Crystal & Space group & Case & Theory & Result \\
\hline
Pt2B & P63/mmc & (10-10) surface & RPBE & RPBE ΔE_ads(*H) -0.33 eV; RPBE ΔE_ads(*S) -0.831 eV; difference in energy of adsorption (H minus S) at the GGA-RPBE level 0.50 eV \\
Sr2LaTaO6 & C2/m, No. 12 & - & DFT (r2SCAN) & calculated minimum direct band gap with spin-orbit coupling 4.37 eV \\